| formula | space group | functional | remark | B/G | longitudinal sound velocity v_L [km s⁻¹] | shear-wave speed c_s [km s⁻¹] | average elastic wave velocity v_m [km s⁻¹] | Debye temperature [K] | minimum lattice thermal conductivity κ_min [W m⁻¹ K⁻¹] |
|---|---|---|---|---|---|---|---|---|---|
| intermetallic Zr2PdZn3 | Fmmm | r²SCAN | metallic, and in good metals electrons carry most of the heat | 2.51 | 4.75 | 2.43 | 2.72 | 317 | 0.82 |
| SrCaPt | Pnma | r²SCAN | metallic, and in good metals electrons carry most of the heat | 2.33 | 3.34 | 1.75 | 1.95 | 191 | 0.41 |